Calculated properties

RbKMg6Cd2P6 (Fmm2) by LDA => unit cell volume 1450 Å³, number of atoms in the cell 64, volume per atom 22.65 Å³
Bi3Sb2Se2 (C2/m) by r²SCAN => unit cell volume (14 atoms) 453.8 Å³
ZnPt2In (Pmm2) by PET-OMat-S (machine-learned potential) => unit cell volume 66.14 Å³, number of atoms in the cell 4
LaAlSe3 (Pm-3m) by PBEsol => unit cell volume 116.2 Å³, number of formula units Z 1, volume per atom 23.24 Å³